monoclinic YBi15O24 (Pm, monoclinic)
functional: DFT-HSE06
calculated Eg (with SOC): 2.33 eV

tetragonal Sr2MgRh4Bi3 (P-4m2, tetragonal)
functional: DFT-r2SCAN
volume-normalized absorption cross section of a small nanosphere in water (400–700 nm): 26 μm²/μm³
volume-normalized absorption cross section of a small nanosphere in water (700–1350 nm): 6.7 μm²/μm³

monoclinic Mg3ZnO4 (Cm, monoclinic), mobile holes (h⁺)
functional: r²SCAN+SOC
Seebeck coefficient at 600 K and a carrier concentration of 1e+18 cm⁻³: 813 μV/K
Seebeck coefficient at 600 K and a carrier concentration of 1e+19 cm⁻³: 615 μV/K
Seebeck coefficient at 600 K and a carrier concentration of 1e+20 cm⁻³: 417 μV/K
Seebeck coefficient at 600 K and a carrier concentration of 1e+21 cm⁻³: 223 μV/K

Mg4RhCu (I422)
functional: DFT-r2SCAN
energy width ΔE of the hyperbolic window: 0.00 eV
average imaginary part of the interband relative permittivity (800–2500 nm): 61